First-principles data

Task: estimate the DFT (r2SCAN) result for TiMnIr2 [Fm-3m].
Answer: net magnetization 1.23 μB/atom

Task: estimate the r²SCAN+U+rVV10 result for K3LiMn2Br9 [P-3m1].
Answer: net magnetization 0.60 μB/atom

Q: What does DFT (PBEsol) give for EuAg2GeSi [I4mm]?
A: The net magnetization is 1.35 μB/atom.

Q: What does DFT (r2SCAN) give for LuGa(BO3)2 [R-3]?
A: The net magnetization is 0.00 μB/atom.

Q: What does DFT (r2SCAN) give for Mn5Ir4 [I4/mmm] (at 6 GPa) (remark: not the ground state; doubtful: the run may have ended in a false, metastable or unconverged electronic or spin state)?
A: The net magnetization is 0.91 μB/atom.

Task: estimate the PBEsol+U result for Ba2Fe2O5 (dibarium ferrite) [P4/mmm] (up-up-down-down antiferromagnetic order).
Answer: net magnetization 0.00 μB/atom

Q: What does DFT (r2SCAN) give for Sc2ZrCo [Cmcm]?
A: The net magnetization is 0.00 μB/atom.

Q: What does DFT (r2SCAN) give for TiV2Ru5B2 [P4/mbm]?
A: The net magnetization is 0.00 μB/atom.

Q: What does DFT (r2SCAN) give for MoCoNi2 [Cmcm]?
A: The net magnetization is 0.00 μB/atom.

Q: What does r²SCAN+rVV10 give for paracostibite cobalt antimony sulfide?
A: The net magnetization is 0.00 μB/atom.

Q: What does r²SCAN+rVV10 give for LaCd2ZnP3 [P63/mmc]?
A: The net magnetization is 0.00 μB/atom.

Q: What does PBEsol+SOC give for NpAsS [P4/nmm]?
A: The net magnetization is 1.02 μB/atom.

Q: What does DFT (r2SCAN) give for Ru2O5 [C2/c]?
A: The net magnetization is 0.00 μB/atom.

Task: estimate the hybrid DFT (HSE06) result for Mg2Mn5STe6 [R3m] (remark: not the ground state).
Answer: net magnetization 1.79 μB/atom

Task: estimate the DFT (r2SCAN) result for MgTaFe4 [F-43m].
Answer: net magnetization 1.19 μB/atom

Q: What does DFT (r2SCAN) give for V2RhGa [I4/mmm]?
A: The net magnetization is 0.00 μB/atom.

Task: estimate the r²SCAN+rVV10 result for CuGa3(NO2)4(NO3)16 [C2] (remark: the magnetic order is undecided).
Answer: net magnetization 0.03 μB/atom

Task: estimate the DFT (LDA) result for Y2CoNi4Si3 [P-4m2] (at 4 GPa).
Answer: net magnetization 0.17 μB/atom

Q: What does DFT (r2SCAN) give for Zr2TaFe [P4mm]?
A: The net magnetization is 0.33 μB/atom.

Q: What does r²SCAN+rVV10 give for IrOCl3 [P42/mnm]?
A: The net magnetization is 0.00 μB/atom.

Task: estimate the DFT (r2SCAN) result for BaRu2O6 [Pbam].
Answer: net magnetization 0.00 μB/atom

Task: estimate the DFT (r2SCAN) result for HfCo2SiC [Cmcm].
Answer: net magnetization 0.00 μB/atom

Q: What does DFT (PBEsol) give for brunogeierite (GeFe2O4) (-2% (111) biaxial strain)?
A: The net magnetization is 1.14 μB/atom.

Q: What does r²SCAN+U give for V3O5F [C2/m]?
A: The net magnetization is 0.44 μB/atom.

Task: estimate the DFT (r2SCAN) result for CaY2Co [P4/mmm].
Answer: net magnetization 0.00 μB/atom

Task: estimate the DFT (PBEsol) result for Sr3CuTiO6 [C2/c].
Answer: net magnetization 0.09 μB/atom

Task: estimate the OFR2 result for Cr3Si-type Mo3Sn.
Answer: net magnetization 0.00 μB/atom

Task: estimate the r²SCAN+U result for La15AgCu16O48 [Cm].
Answer: net magnetization 0.00 μB/atom

Q: What does PBE0 give for AgIn2AsTe2 [I-4m2]?
A: The net magnetization is 0.00 μB/atom.

Q: What does r²SCAN+rVV10 give for BaN [C2/m]?
A: The net magnetization is 0.00 μB/atom.

Task: estimate the hybrid DFT (HSE06) result for Mg2Cr3O8 [P63mc] (remark: the magnetic order is undecided).
Answer: net magnetization 0.46 μB/atom

Task: estimate the DFT (r2SCAN) result for trirutile cobalt antimonate.
Answer: net magnetization 0.00 μB/atom